When triclinic C20H10ClFN2O [P-1] is calculated with r2SCAN+rVV10, the N 2p electron count per atom (filled states) is 3.4, the normalized first moment of the occupied N 2p projected density of states about the VBM is -4.73 eV, the Cl 3p electron count per atom (filled states) is 5.1, the normalized first moment of the occupied Cl 3p projected density of states about the VBM is -3.80 eV, the F 2p electron count per atom (filled states) is 5.2 and the normalized first moment of the occupied F 2p projected density of states about the VBM is -6.27 eV.